Computed values

L10 NiPt (P4/mmm) | r2SCAN+SOC | M_tot per f.u. 1.21 Bohr magnetons
Cr3B2 (P4/mbm) | r²SCAN | total magnetic moment per formula unit 0.33 μB
CoSnC4O4Cl3 (R3) | r2SCAN+rVV10 | magnetic moment per formula unit 0.00 μB
Ca2La2BeN4 (I4/mmm) | r²SCAN | net moment per formula unit 0.00 μB
Sn2MnTe4 (C2/m) | MGGAC (remark: other calculations of this phase find no net moment) | M_tot per f.u. 4.08 Bohr magnetons
HfMoTi2O8 (P2) | GGA-PBEsol (remark: another spin order may be lower) | magnetic moment 1.75 μB per formula unit
NbSeCl (P6_3mc) | r2SCAN+D4 | total spin moment 0.00 μB per formula unit
Cd3O2Cl2 (P2_1/c) | r2SCAN+rVV10 | magnetic moment 0.00 μB/formula unit
NiFe (R-3m) | GGA-PBE | net magnetic moment 3.23 μB/formula unit
CaPr2Sc2O7 (I4/mmm) | GGA-PBEsol (remark: another spin order may be lower) | magnetic moment 4.00 μB/formula unit
Ti2Si2CrC5 (P3m1) | WC (remark: another spin order may be lower) | net moment 1.94 μB/formula unit
Cs3Ac2NpS6 (C2/m) | r2SCAN+rVV10 | magnetic moment per formula unit 0.00 μB
hexagonal Mn3Ge | HISS | net magnetic moment 13.15 μB per formula unit
Na3Fe4CrO9 (C2/c) | r2SCAN+rVV10 | magnetic moment 0.00 μB/formula unit
VO(OH) (Pnma) | r2SCAN+U+rVV10 | total spin moment 2.0 μB/formula unit
vacancy-ordered double perovskite Cs2HfBr6 (Fm-3m) | r²SCAN | total magnetic moment per formula unit 0.00 μB